Simulation summary

At the DFT (r2SCAN) level, SrCuScS3 (Cmcm) shows a unit cell volume (Z = 4) of 481.2 Å³. At the SevenNet-0 (machine-learned potential) level, BeCd3SeTe3 (R3m) shows a unit cell volume (hexagonal axes) of 747.8 Å³ and a number of formula units Z of 3. According to DFT (r2SCAN), SnMoO4 (Cc) has a volume of the unit cell (24 atoms) of 334.1 Å³. According to PET-OMat-S (machine-learned potential), MgCNi3 (Pm-3m) has a volume of the unit cell of 55.27 Å³, a number of formula units Z of 1 and a volume per atom of 11.05 Å³.